Calculated properties

crystal, space group, theory, unit cell volume (16 atoms) [Å³]
MnAg2SiSe4, Pmn2_1, r²SCAN+rVV10, 389.0